Calculated properties

According to PBEsol, harmonic, hexagonal Mg2Ga in P-62m, No. 189 has a lowest zone-centre optic phonon wavenumber calculated with PBEsol (negative when imaginary) of 70 cm-1, a PBEsol wavenumber of the highest mode at q = 0 with no LO-TO correction of 256 cm-1, a lowest phonon frequency at cell-doubling q-points (PBEsol, negative if imaginary) of -41 cm-1, a most negative phonon frequency (PBEsol, 0 if no imaginary modes) of -41 cm-1 and a maximum phonon frequency (PBEsol) of 275 cm-1. At the LDA+SOC level, rhombohedral InBPSb in R3m, No. 160 ((0001) biaxial strain, ε = +1.5%) shows a hole conductivity effective mass (directional harmonic mean) of 0.115 mₑ. According to PBE0@PBE, cubic rubidium sulfide (+1.6% (001) biaxial strain, out-of-plane dimension fixed) has a theoretical band gap of 3.7 eV. At the r2SCAN+rVV10 level, orthorhombic PdPt2Tl3 in Cmmm, No. 65 shows an atomic volume of 21 Å³/atom. At the GGA-PBE level, zinc-blende ZnO ((001) biaxial strain, ε = +0.75%) shows an energy relative to the unstrained structure of 0.194 meV per atom and an average in-plane normal stress (+ tensile, − compressive) of 0.338 GPa. According to PET-OMAD, quasi-harmonic to first order (on a structure that the potential relaxed and DFT didn't), Pd2Hg2In in P4/mbm has a direction-averaged linear CTE at 300 K (MLIP) of 15.9 ppm/K, an axial thermal expansivity along a at T = 300 K using a machine-learned force field of 6.5 ppm/K, a linear thermal expansion coefficient along the b axis at 300 K from a machine-learned potential of 6.5 ppm/K and an axial thermal expansivity (1/c)(dc/dT) at 300 K from an ML potential of 34.7 ppm/K. At the GGA-PBE level, Ba3SrO4 in Pm-3m shows an atomic volume of 21 Å³/atom. According to r²SCAN, trigonal SrZn2N2 in P-3m1, No. 164 has a ΔH_f of -0.4 eV atom⁻¹. In experiments on KMgF3 (Pm-3m), the density is 3.15 g/cm³ (perovskite, single crystal, 293 K, bulk density). At the rev-vdW-DF2 level, perovskite potassium magnesium fluoride shows a ρ of 3.10 g/cm3 and a decomposition energy (negative if stable) of -22 meV per atom. At the r2SCAN, for the best-conducting or the mean polarisation level, Y5PdTe4 in Cmcm (remark: above a zero of ε1 at 2.06 eV that is too damped to count) shows an energy ħω_pl of the lowest plasma resonance (highest-conductivity or mean polarisation) of 15.18 eV. According to EAM (force field), tetragonal Ta2PtAl5 in P4/mmm, No. 123 (remark: doubtful: it relaxed to a cell whose proportions differ from the given one's by over 8%) has a lowest zone-center optical phonon frequency (negative if imaginary) of 54.62 cm-1. Measurements on unstrained Pd (Fm-3m) find a resistivity of 10.73 μΩ cm (polycrystal, 298 K). Measurements on unstrained Pd (fcc, Fm-3m) find a resistivity of 10.8 μΩ cm (273 K). At the r²SCAN level, fcc palladium ((001) biaxial strain, ε = +1.5%) shows a phonon-limited in-plane resistivity ρ_ab at 300 K of 9.738 μΩ·cm, a c-axis ρ_e-ph at 300 K of 10.20 μΩ·cm, a total EPC strength λ of 0.414 and an electron mean free path λ (300 K) of 7.421 nm. Experiment gives TaN (hexagonal) a resistivity of 128 μΩ cm (298 K). Experiment gives TaN (phase not stated) a resistivity of 135 μΩ cm (298 K, conductivity). At the r²SCAN level, hexagonal tantalum nitride (TaN) in P63/mmc, No. 194 shows a phonon-limited in-plane resistivity ρ_ab at 300 K of 19.33 μΩ·cm, a c-axis ρ_e-ph at 300 K of 23.16 μΩ·cm, a total EPC strength λ of 0.441 and an electron mean free path λ (300 K) of 8.788 nm. Measurements on SrWO4 (I41/a) find a formation enthalpy of -393 kcal/mol (298 K). According to r²SCAN, SrWO4 in P6222 has a ΔH_f of -2.8 eV atom⁻¹. At the r²SCAN level, rhombohedral potassium dichloroiodate (KICl2) in R-3m, No. 166 shows a ρ of 3.02 g/cm3, a decomposition energy (negative if stable) of 60 meV per atom and an E_coh of 2.38 eV atom⁻¹. According to r2SCAN+rVV10, HgCd2Br6 in C2/m has a ΔH_f of -0.9 eV atom⁻¹. According to r2SCAN+rVV10, monoclinic Na3LuF6 in Cm, No. 8 has an atomic volume of 13 Å³/atom. At the MACE-MPA-0+D3(BJ) (machine-learned potential) level, monoclinic Hf3Si3N8 in Pm, No. 6 shows a B_0 of 145 GPa. According to rev-vdW-DF2, SO2 in Aea2 has a ΔH_f of -1.1 eV atom⁻¹. According to r2SCAN+U, Na2LiFeF6 in Fm-3m has a ρ of 3.20 g/cm3 and a decomposition energy (negative if stable) of 52 meV per atom. According to AM05, AuCu3-type LaPd3 (remark: doubtful) has a density of states N(E) averaged over approximately E_F ± 0.2 eV of 0.245 states/eV per atom. At the r²SCAN level, hexagonal CaIr3B2 in P6/mmm, No. 191 shows a ΔH_f of -0.7 eV atom⁻¹. At the r²SCAN level, orthorhombic Pt5Zn3 in Cmmm, No. 65 shows a ΔH_f of -0.5 eV atom⁻¹. According to vdW-DF2, rock-salt lanthanum monoselenide in Fm-3m, No. 225 has a density of states N(E) averaged over approximately E_F ± 0.4 eV of 0.658 states/eV per atom.